At the r2SCAN+rVV10 with HSE06 band edges level, Pnma SrCO3(001) on R-3m Al4C3(0001) shows a valence offset (film less substrate) of -3.21 eV and a conduction offset (film less substrate) of 1.05 eV.